DFT results

| Compound | Space group | Case | Theory | ω at 50% κ$_{ph}$ accumulation (100 nm grains) [cm-1] | ω at 90% κ$_{ph}$ accumulation (100 nm grains) [cm-1] |
|---|---|---|---|---|---|
| RbCuCl$_{3}$ (rubidium copper trichloride) | #15 | evaluated at temperature T = 300 K | r2SCAN+rVV10 | 30 | 71 |
| Lu3AlO6 | Cmc21 | at 600 K | DFT-r2SCAN | 64 | 359 |